First-principles data

amorphous tin indium silicon oxide (In/(Sn+In+Si) = 0.19, Si/(Sn+In+Si) = 0.07) | r2SCAN+rVV10 (remark: a learned potential made the glass) | harmonic vibrational heat capacity per unit mass at 100 K 0.160 J/g·K | harmonic vibrational heat capacity per unit mass at 150 K 0.238 J/g·K | harmonic vibrational heat capacity per unit mass at 200 K 0.300 J/g·K | harmonic vibrational heat capacity per unit mass at 250 K 0.346 J/g·K | harmonic vibrational heat capacity per unit mass at room temperature 0.381 J/g·K | harmonic vibrational heat capacity per unit mass at 400 K 0.426 J/g·K
amorphous SiTe3 | r2SCAN+rVV10 (remark: a learned potential made the glass) | harmonic vibrational heat capacity per unit mass at 500 K 0.237 J/g·K | harmonic vibrational heat capacity per unit mass at 600 K 0.239 J/g·K
amorphous tantalum yttrium zirconium oxide (Y/(Ta+Y+Zr) = 0.29, Zr/(Ta+Y+Zr) = 0.17) | r2SCAN+rVV10 (remark: a learned potential made the glass) | harmonic vibrational heat capacity per unit mass at 100 K 0.143 J/g·K | harmonic vibrational heat capacity per unit mass at 150 K 0.214 J/g·K | harmonic vibrational heat capacity per unit mass at 200 K 0.268 J/g·K | harmonic vibrational heat capacity per unit mass at 250 K 0.309 J/g·K | harmonic vibrational heat capacity per unit mass at room temperature 0.339 J/g·K | harmonic vibrational heat capacity per unit mass at 400 K 0.378 J/g·K
amorphous Zr-Si (27 at.% Si, balance Zr) | r2SCAN meta-GGA (remark: a learned potential made the glass) | harmonic vibrational heat capacity per unit mass at 500 K 0.326 J/g·K | harmonic vibrational heat capacity per unit mass at 600 K 0.329 J/g·K
amorphous Si53Ca23B16Y8 oxynitride with 39% N | r2SCAN+rVV10 (remark: a learned potential made the glass) | harmonic vibrational heat capacity per unit mass at 500 K 0.882 J/g·K | harmonic vibrational heat capacity per unit mass at 600 K 0.935 J/g·K
amorphous Si61Mg39 oxide | r2SCAN+rVV10 (remark: a learned potential made the glass) | harmonic vibrational heat capacity per unit mass at 500 K 1.01 J/g·K | harmonic vibrational heat capacity per unit mass at 600 K 1.07 J/g·K
amorphous Fe-Co-Zr (12 at.% Co and 10 at.% Zr, balance Fe) | r2SCAN meta-GGA (remark: a learned potential made the glass; some cells are partly ordered) | harmonic vibrational heat capacity per unit mass at 100 K 0.235 J/g·K | harmonic vibrational heat capacity per unit mass at 150 K 0.314 J/g·K | harmonic vibrational heat capacity per unit mass at 200 K 0.353 J/g·K | harmonic vibrational heat capacity per unit mass at 250 K 0.374 J/g·K | harmonic vibrational heat capacity per unit mass at room temperature 0.386 J/g·K | harmonic vibrational heat capacity per unit mass at 400 K 0.399 J/g·K
amorphous Co-Ti-Zr-Hf (18 at.% Ti, 11 at.% Zr and 10 at.% Hf, balance Co) | r2SCAN meta-GGA (remark: a learned potential made the glass) | harmonic vibrational heat capacity per unit mass at 500 K 0.336 J/g·K | harmonic vibrational heat capacity per unit mass at 600 K 0.338 J/g·K